DFT results

formula & space group & system & theory & remark & result & experimental value \\
\hline
Li2CeSe3 & C2/m & - & DFT-HSE06 & - & calculated band gap 1.8 eV & - \\
Ni2Al6O11 & P-1, triclinic & - & r²SCAN+U & - & formation energy -2.9 eV/atom & - \\
ZrMnFe & Pm, monoclinic & - & DFT-r2SCAN & - & mean Bader charge (Zr) 1.24 e; mean Bader charge (Mn) -0.47 e; mean Bader charge (Fe) -0.77 e & - \\
Zr6Rh5Cu & Immm, orthorhombic & - & DFT-r2SCAN & - & width of hyperbolic range 0.00 eV; mean interband ε2 from 800 to 2500 nm 37 & - \\
Sr2GaSbSe5 & Cmc21, orthorhombic & at 600 K & r²SCAN+rVV10 & - & lattice thermal conductivity 0.68 W/(m K); isotopically pure lattice thermal conductivity 0.68 W/(m K); lattice thermal conductivity in 100 nm grains 0.63 W/(m K); lattice thermal diffusivity 0.44 mm²/s; isochoric heat capacity 1.53 MJ/(m³ K); heat capacity weighted anharmonic linewidth percent of frequency 7.5 & - \\
NbO2 & C2 & - & DFT-r2SCAN & - & elastic constant (C46) 0.3 GPa & - \\
C5H18CeClO10 & P-1, triclinic & - & r²SCAN+rVV10 & - & electrons per atom (filled shells, Ce 5d) 1.1; band centre from the valence band top (filled shells, Ce 5d) -6.69 eV; electrons per atom (filled shells, Ce 4f) 1.2; band centre from the valence band top (filled shells, Ce 4f) -0.28 eV; electrons per atom (filled shells, H 1s) 0.5; band centre from the valence band top (filled shells, H 1s) -8.42 eV & - \\
MgNiMnF6 & P-31c & - & r²SCAN+U & - & mean Bader charge (Mg) 1.79 e; mean Bader charge (Ni) 1.48 e; mean Bader charge (Mn) 1.69 e; mean Bader charge (F) -0.83 e & - \\
Sc6TeO12 & R-3, rhombohedral & Sb substitutional on Te, in the growth that favours it most & r²SCAN with HSE06 band edges & further charges may be stable & formation energy with Fermi level at valence band top (charge -1) 2.44 eV & - \\
Ag2Zn2TeO6 & C2/m, monoclinic & - & PBEsol+U & - & electron effective mass 0.47 m_e & - \\
Na2Sn(OH)6 & R-3 & - & r²SCAN+rVV10 & - & energy above hull 8 meV/atom; cohesive energy 3.91 eV/atom; density 3.19 g/cm³; formation energy with spin-orbit coupling -1.456 eV/atom & density = 3.06 g/cm³ \\
La2CuSi & Pmmm & on the lattice of La2AgSi & MS-B86bl & - & calculated band gap 0.0 eV & - \\
MnPd6In & Cmcm, orthorhombic & - & DFT-PBEsol & - & volume 15 Å³/atom & - \\
Ti4CN3 & Pm-3m & at 300 K & DFT-r2SCAN & - & cubic forces at classical thermal displacements percent of harmonic 10; four phonon percent of heat carrying phonons scattering 4; tunnelling percent of conductivity 1 & - \\
Be3WN4 & Pmn21, orthorhombic & - & DFT-r2SCAN & - & volume 9 Å³/atom & - \\
ordered Sn0.5Ge0.5Te & R3m, rhombohedral & - & r²SCAN+rVV10 & - & layer thickness between outermost nuclei 5.47 Å; layer strain when freed -1.6 %; layer spacing in the crystal 8.24 Å; shortest contact between layers 3.77 Å & - \\
ordered ZnTe0.25Se0.75 & R3m, rhombohedral & antisite Se on the Zn sublattice, site 3a at 0 0 0.49, in the growth that favours it most & r²SCAN+rVV10 with HSE06 band edges & further charges may be stable & formation energy with Fermi level in mid gap 2.78 eV & - \\
ZnBe2N2 & P-3m1, trigonal & - & DFT-r2SCAN & - & shear modulus 90 GPa; Young's modulus 236 GPa & - \\
Mg3CdPo4 & P-43m & - & r²SCAN+rVV10 & - & electron effective mass 0.10 m_e & - \\
monolayer PbI2 on Ti3C2Cl2 & - & - & r²SCAN+rVV10 with HSE06 band edges & this method failed a lab check: a barrier's change between two contacts, against spectra & hole barrier 2.266 eV & - \\
α-ZrSi & Pnma & neutral Zr vacancy, Zr-rich & DFT-r2SCAN & - & formation energy 4.0 eV & - \\
Zr3IrPd & Cmcm, orthorhombic & - & DFT-r2SCAN & - & field gradient Vzz (Pd) -5.53 ×10²¹ V/m²; field gradient's asymmetry (Pd) 0.06; quadrupole coupling size (Pd) 88.3 MHz; highest NQR line (Pd) 26.5 MHz & - \\
SrTiH5 & Pnma, orthorhombic & - & DFT-HSE06 & - & calculated band gap 1.8 eV & - \\
SrNi4Sb12 & Im-3, cubic & - & DFT-r2SCAN & - & states at the Fermi level 0.66 per eV per atom & - \\